Simulation summary

compound, space group, system, theory, remark, result
NiGeO3, R32, -, rigid-ion Morse (force field), -, volume 9.7 Å^3/atom
NbMo6, R-3m, (21-37) surface, r²SCAN, -, specific surface energy 3.07 J m⁻²
HfPtSi, "F-43m, #216", -, r²SCAN, -, conduction-band effective mass 1.00 m_0
ordered MgS0.5Te0.5, "P3m1, #156", at a pressure of 4 GPa, WC, -, volume 25.4 Å^3/atom
K2V8O21, "C2/m, #12", -, r²SCAN, -, pressure derivative of the band gap -15.8 meV/GPa; calculated band gap volume deformation potential 1.00 eV; calculated slope of the minimum direct gap vs. ln(V/V_0) 0.38 eV; incompressibility K 62.9 GPa
SrMgNiGa, "R3m, #160", -, r²SCAN, -, principal component of the electric field gradient at the strontium site -1.93 ×10²¹ V/m²; Sr quadrupolar asymmetry parameter η_Q 0.00; unsigned quadrupole coupling constant (QCC) of Sr 14.2 MHz; highest pure quadrupole resonance frequency of strontium 2.37 MHz; principal component of the electric field gradient at the magnesium site 2.27 ×10²¹ V/m²; Mg quadrupolar asymmetry parameter η_Q 0.00
V4Rh4Ir5, "I4/m, #87", -, r²SCAN, -, ρλ along the worst axis 15.3 ×10⁻¹⁶ Ω m²
LiBa3RuIrO9, "P63mc, #186", -, r²SCAN, -, volume 13.8 Å^3/atom
CsK2Mg2F7, "I4/mmm, #139", -, HSE06, -, calculated bandgap 8.66 eV
Si2Te, "Cmcm, #63", -, "r2SCAN+D4, harmonic", -, "softest optical mode frequency at the Γ point (r2SCAN, negative for an unstable mode) 35 cm⁻¹; r2SCAN wavenumber of the highest optical mode at Γ excluding the non-analytical term 496 cm⁻¹; lowest phonon frequency at cell-doubling wave vectors from r2SCAN (negative values denote imaginary modes) 12 cm⁻¹; frequency of the most unstable phonon mode from r2SCAN (negative, or 0 if all modes are stable) 0 cm⁻¹; maximum phonon wavenumber at the r2SCAN level 496 cm⁻¹; first moment of the normalized r2SCAN phonon density of states 249 cm⁻¹"
Cu(001) on Li2SiO3(100) (lithium metasilicate structure), -, -, r2SCAN+rVV10 with HSE06 band edges, -, φ_Bn 3.17 eV
SnGeO3, "R-3, #148", n-type carriers, r2SCAN + SOC, -, S at carrier concentration 1e+18 cm⁻³ and T = 300 K -637 μV/K; S at carrier concentration 1e+19 cm⁻³ and T = 300 K -439 μV/K; S at carrier concentration 1e+20 cm⁻³ and T = 300 K -242 μV/K; S at carrier concentration 1e+21 cm⁻³ and T = 300 K -64 μV/K
InClF2, "P42/mnm, #136", -, HSE06, -, calculated min. direct gap 4.52 eV; calculated E_g (with SOC) 4.29 eV
SnGeC, "P3m1, #156", -, PET-OMat-S (machine-learned potential), without LO-TO splitting, ω_max(Γ) 666 cm⁻¹
interface between Zr3Mo and amorphous HfO2, -, -, r2SCAN with HSE06 band edges, a learned potential made the glass; doubtful, φ_Bp 4.339 eV
RbTmO2, "R-3m, #166", -, r2SCAN shifted to the HSE06 gap, -, refractive index in the long-wavelength limit 1.82; electronic dielectric constant 3.31; index of refraction at 589 nm 1.85; long-wavelength Δn 0.054; optical birefringence at 589 nm 0.057; constringence 45